Calculated properties

Calculations on magnesium vanadium oxide (MgV4O8) in C2, monoclinic with r²SCAN+U yield a C44 of 70.6 GPa, a C55 of 63.6 GPa, a C66 of 87.6 GPa, a C15 of -7.3 GPa, a C25 of -3.5 GPa and a C35 of -10.4 GPa.
Calculations on Ag2CdP2S6 in C2/c, monoclinic with r²SCAN+rVV10 yield a C46 of -0.5 GPa.
With r2SCAN, we obtain for barium copper fluoride (Ba2Cu2F7) in P-1, triclinic a C44 of 19.5 GPa, a C55 of 14.7 GPa, a C66 of 21.6 GPa, a C14 of 0.1 GPa, a C15 of 2.5 GPa and a C16 of 1.6 GPa.
Calculations on the Pr-Zn-Sn compound PrZnSn in P63/mmc, hexagonal with r2SCAN yield a C11 of 141 GPa, a C12 of 38.7 GPa, a C13 of 43.3 GPa, a C33 of 81.9 GPa and a C44 of 56.3 GPa.
Calculations on the Cu-Zn compound Cu2Zn7 in P-31m, trigonal with r2SCAN yield a C11 of 149 GPa, a C12 of 97.0 GPa, a C13 of 71.0 GPa, a C33 of 198 GPa, a C44 of 25.7 GPa and a C15 of 5.0 GPa.
Calculations on strontium palladium arsenide (Sr3Pd2As4) in C2/m, monoclinic with r2SCAN yield a C11 of 98.7 GPa, a C12 of 45.7 GPa, a C13 of 40.4 GPa, a C22 of 134 GPa, a C23 of 51.9 GPa and a C33 of 110 GPa.
With r²SCAN+rVV10, we obtain for CrNbSe4S in P21/m, monoclinic a C46 of -10.3 GPa.
With r2SCAN, we obtain for the Pt-Ni-Al compound Pt2NiAl in Cmmm, orthorhombic a C11 of 378 GPa, a C12 of 174 GPa, a C13 of 126 GPa, a C22 of 270 GPa, a C23 of 197 GPa and a C33 of 355 GPa.
With r2SCAN, we obtain for the Sc-Au-Ga compound Sc3AuGa3 in Imm2, orthorhombic a C11 of 99.1 GPa, a C12 of 68.3 GPa, a C13 of 59.9 GPa, a C22 of 174 GPa, a C23 of 60.7 GPa and a C33 of 200 GPa.
Calculations on the Pt-Au-Zn compound Pt2AuZn8 in Immm, orthorhombic with r2SCAN yield a C44 of 52.4 GPa, a C55 of 60.8 GPa and a C66 of 20.9 GPa.
With r²SCAN+rVV10, we obtain for Y4Sb3As in Cmmm a C44 of 31.6 GPa, a C55 of 73.2 GPa and a C66 of 31.3 GPa.
With r2SCAN, we obtain for the Sc-Mg-Pt-Au compound ScMgPtAu in F-43m, cubic a C11 of 155 GPa, a C12 of 106 GPa and a C44 of 55.0 GPa.
With r2SCAN, we obtain for the Ba-Pd-Ag compound Ba2Pd5Ag5 in Pmmm, orthorhombic a C44 of 32.0 GPa, a C55 of 34.6 GPa and a C66 of 41.3 GPa.
With r2SCAN, we obtain for AuRu(PO4)2 in P-1, triclinic a C45 of 7.5 GPa, a C46 of -14.7 GPa and a C56 of -4.6 GPa.
Calculations on the Tc-Be compound TcBe22 in Fd-3m, cubic with r2SCAN yield a C11 of 338 GPa, a C12 of 36.6 GPa and a C44 of 167 GPa.
Calculations on SrSbF5 in Pbcm, orthorhombic with r2SCAN yield a C44 of 34.5 GPa, a C55 of 27.9 GPa and a C66 of 14.5 GPa.